r²SCAN+rVV10 gives Ba8PtGa2 (space group No. 12) an electrons per atom (filled shells, Ba 5p) of 6.0, a band centre from the Fermi level (filled shells, Ba 5p) of -14.40 eV, an electrons per atom (filled shells, Pt 5d) of 9.5, a band centre from the Fermi level (filled shells, Pt 5d) of -3.27 eV, an electrons per atom (filled shells, Ga 4s) of 1.8 and a band centre from the Fermi level (filled shells, Ga 4s) of -5.56 eV. r²SCAN+rVV10 predicts that C13H13CuN3O3 (space group No. 4) has an electrons per atom (filled shells, C 2p) of 2.8, a band centre from the valence band top (filled shells, C 2p) of -5.26 eV, an electrons per atom (filled shells, O 2p) of 4.8 and a band centre from the valence band top (filled shells, O 2p) of -4.54 eV.